Simulation summary

r²SCAN with spin–orbit coupling run on monoclinic Ru₂SeS₃ (No. 4), conduction electrons (remark: The undoped crystal's own electrons and holes change the coefficient by 10 μV/K or more up to 10¹⁹ per cm³ at 900 K, and the second set's often at heavier doping and lower temperature too. Those values hang on the gap, and on giving electrons and holes the same relaxation time. r2SCAN usually makes a gap too narrow. HSE06 gives these bands a gap of 1.45 eV) finished: Seebeck coefficient at 300 K and a carrier concentration of 1e+18 cm⁻³ = -364 uV/K, Seebeck coefficient at 300 K and a carrier concentration of 1e+19 cm⁻³ = -177 uV/K, Seebeck coefficient at 300 K and a carrier concentration of 1e+20 cm⁻³ = -52 uV/K
r²SCAN with spin–orbit coupling run on NiAs-type magnesium selenide, holes finished: Seebeck coefficient at 300 K and a carrier concentration of 1e+18 cm⁻³ = 520 uV/K, Seebeck coefficient at 300 K and a carrier concentration of 1e+19 cm⁻³ = 328 uV/K, Seebeck coefficient at 300 K and a carrier concentration of 1e+20 cm⁻³ = 173 uV/K, Seebeck coefficient at 300 K and a carrier concentration of 1e+21 cm⁻³ = 59 uV/K
HSE06 with spin–orbit coupling run on tetragonal MgNb₂O₆ (magnesium niobate) (No. 136), conduction electrons finished: Seebeck coefficient at 300 K and a carrier concentration of 1e+18 cm⁻³ = -666 uV/K, Seebeck coefficient at 300 K and a carrier concentration of 1e+19 cm⁻³ = -468 uV/K, Seebeck coefficient at 300 K and a carrier concentration of 1e+20 cm⁻³ = -270 uV/K, Seebeck coefficient at 300 K and a carrier concentration of 1e+21 cm⁻³ = -83 uV/K
r²SCAN with spin–orbit coupling run on trigonal AlSiSe₃ (No. 162), conduction electrons finished: Seebeck coefficient at 300 K and a carrier concentration of 1e+18 cm⁻³ = -283 uV/K, Seebeck coefficient at 300 K and a carrier concentration of 1e+19 cm⁻³ = -114 uV/K, Seebeck coefficient at 300 K and a carrier concentration of 1e+20 cm⁻³ = -66 uV/K, Seebeck coefficient at 300 K and a carrier concentration of 1e+21 cm⁻³ = -57 uV/K
r²SCAN with spin–orbit coupling run on orthorhombic Hg₂CdSe₂S (No. 36), holes (remark: The undoped crystal's own electrons and holes change the coefficient by 10 μV/K or more up to 10¹⁹ per cm³ at 300 K, up to 10¹⁹ at 600 K and up to 10²⁰ at 900 K, and the second set's often at heavier doping and lower temperature too. Those values, of which some even have their sign reversed, hang on the gap, and on giving electrons and holes the same relaxation time. r2SCAN usually makes a gap too narrow. HSE06 gives these bands a gap of 0.54 eV) finished: Seebeck coefficient at 300 K and a carrier concentration of 1e+18 cm⁻³ = 3 uV/K, Seebeck coefficient at 300 K and a carrier concentration of 1e+19 cm⁻³ = 287 uV/K, Seebeck coefficient at 300 K and a carrier concentration of 1e+20 cm⁻³ = 143 uV/K, Seebeck coefficient at 300 K and a carrier concentration of 1e+21 cm⁻³ = 54 uV/K
HSE06 with spin–orbit coupling run on tetragonal Rb₃Nb(O₂)₄ (rubidium tetraperoxoniobate) (No. 121), holes (remark: The holes are so heavy that they may hop rather than move in bands, which the calculation assumes) finished: Seebeck coefficient at 300 K and a carrier concentration of 1e+18 cm⁻³ = 747 uV/K, Seebeck coefficient at 300 K and a carrier concentration of 1e+19 cm⁻³ = 549 uV/K, Seebeck coefficient at 300 K and a carrier concentration of 1e+20 cm⁻³ = 350 uV/K, Seebeck coefficient at 300 K and a carrier concentration of 1e+21 cm⁻³ = 153 uV/K
r²SCAN with spin–orbit coupling run on rhombohedral KCd₄As₃ (No. 166), conduction electrons (remark: The undoped crystal's own electrons and holes change the coefficient by 10 μV/K or more up to 10¹⁹ per cm³ at 300 K, up to 10¹⁹ at 600 K and up to 10¹⁹ at 900 K, and the second set's often at heavier doping and lower temperature too. Those values hang on the gap, and on giving electrons and holes the same relaxation time. r2SCAN usually makes a gap too narrow) finished: Seebeck coefficient at 300 K and a carrier concentration of 1e+18 cm⁻³ = -114 uV/K, Seebeck coefficient at 300 K and a carrier concentration of 1e+19 cm⁻³ = -127 uV/K, Seebeck coefficient at 300 K and a carrier concentration of 1e+20 cm⁻³ = -19 uV/K
r²SCAN with spin–orbit coupling run on orthorhombic Cu₂HgSiSe₂S₂ (No. 42), holes (remark: The undoped crystal's own electrons and holes change the coefficient by 10 μV/K or more up to 10¹⁸ per cm³ at 600 K and up to 10¹⁹ at 900 K, and the second set's often at heavier doping and lower temperature too. Those values, of which some even have their sign reversed, hang on the gap, and on giving electrons and holes the same relaxation time. r2SCAN usually makes a gap too narrow. HSE06 gives these bands a gap of 1.30 eV) finished: Seebeck coefficient at 300 K and a carrier concentration of 1e+18 cm⁻³ = 600 uV/K, Seebeck coefficient at 300 K and a carrier concentration of 1e+19 cm⁻³ = 407 uV/K, Seebeck coefficient at 300 K and a carrier concentration of 1e+20 cm⁻³ = 236 uV/K, Seebeck coefficient at 300 K and a carrier concentration of 1e+21 cm⁻³ = 108 uV/K
HSE06 with spin–orbit coupling run on orthorhombic-I hafnium dioxide, holes finished: Seebeck coefficient at 300 K and a carrier concentration of 1e+18 cm⁻³ = 711 uV/K, Seebeck coefficient at 300 K and a carrier concentration of 1e+19 cm⁻³ = 513 uV/K, Seebeck coefficient at 300 K and a carrier concentration of 1e+20 cm⁻³ = 316 uV/K, Seebeck coefficient at 300 K and a carrier concentration of 1e+21 cm⁻³ = 139 uV/K
HSE06 with spin–orbit coupling run on hexagonal boron nitride, holes finished: Seebeck coefficient at 300 K and a carrier concentration of 1e+18 cm⁻³ = 706 uV/K, Seebeck coefficient at 300 K and a carrier concentration of 1e+19 cm⁻³ = 507 uV/K, Seebeck coefficient at 300 K and a carrier concentration of 1e+20 cm⁻³ = 309 uV/K, Seebeck coefficient at 300 K and a carrier concentration of 1e+21 cm⁻³ = 114 uV/K
HSE06 with spin–orbit coupling run on Sr2Ti7O16 (R-3), holes finished: Seebeck coefficient at 300 K and a carrier concentration of 1e+18 cm⁻³ = 706 uV/K, Seebeck coefficient at 300 K and a carrier concentration of 1e+19 cm⁻³ = 508 uV/K, Seebeck coefficient at 300 K and a carrier concentration of 1e+20 cm⁻³ = 314 uV/K, Seebeck coefficient at 300 K and a carrier concentration of 1e+21 cm⁻³ = 143 uV/K
HSE06 with spin–orbit coupling run on BaGeF6 (R-3m), electrons finished: Seebeck coefficient at 300 K and a carrier concentration of 1e+18 cm⁻³ = -421 uV/K, Seebeck coefficient at 300 K and a carrier concentration of 1e+19 cm⁻³ = -229 uV/K, Seebeck coefficient at 300 K and a carrier concentration of 1e+20 cm⁻³ = -78 uV/K